First-principles data

| formula | space group | case | method | result |
|---|---|---|---|---|
| Zn$_{2}$TeSe | P3m1 | Se antisite on the Te site (Se$_{\mathrm{Te}}$), under the most favorable growth conditions for the defect | r2SCAN+rVV10 with HSE06 band edges | formation energy with Fermi level at valence band top (charge 0) -0.08 eV |
| CrAg$_{3}$Te$_{4}$ | P$\bar{4}$3m | lattice parameters set to CrAg$_{3}$Se$_{4}$ values | DFT (r2SCAN) | density of states within about 0.2 eV of the Fermi level 0.485 states/eV per atom; spin polarisation near the Fermi level 8.34 %; largest spin moment on one atom 2.690 μB |
| Sc3Pt2Sn3 | P-62m | - | DFT (r2SCAN) | interband ε2 (3 eV) 15; interband ε2 (5 eV) 9.2 |
| Ba$_{2}$Pt$_{6}$GaB | R$\bar{3}$m | - | DFT (r2SCAN) | bulk modulus 120 GPa |
| MgZr$_{2}$Nb$_{2}$Al$_{5}$ | R$\bar{3}$m | - | DFT (r2SCAN) | mean energy of a set of vacancies 1.98 eV |
| Li2Ca3Cl8 | Cmce | - | r2SCAN+rVV10 | electron mass (along a) 0.85 m_e; electron mass (along b) 1.5 m_e; electron mass (along c) 1.9 m_e |
| SnSb$_{4}$Te$_{7}$ | P$\bar{3}$m1 | - | r2SCAN+rVV10 | mean phonon frequency 87 cm-1; Debye temperature of the mean phonon frequency 167 K; widest phonon gap 0 cm-1; zero point energy 16.2 meV/atom; isochoric specific heat at 298 K 0.196 J/(g K) |
| LaUO$_{4}$ | R$\bar{3}$m | - | hybrid DFT (HSE06) | theoretical least direct gap 2.95 eV |
| MgZnGa | P$\bar{6}$m2 | (11$\bar{2}$0) facet, thickness t = 13.0 Å | DFT (r2SCAN) | mean distance to the nearest neighbour 2.661 Å; distance between the film's outermost nuclei 11.23 Å; shortest distance between two atoms 2.500 Å |
| B₆Fe₁₂Nd | R3̄m | - | DFT (r2SCAN) | site moments without 4f moments (Nd) -0.18 μB; site moments without 4f moments (B) -0.19 μB |
| Sb$_{2}$RuFeO$_{6}$ | Cm | - | LAK | magnetic moment 0.6 μB per atom |
| Ti$_{2}$NbCu$_{6}$ | P6/mmm | - | SCAN+rVV10 | volume 13 Å³ per atom |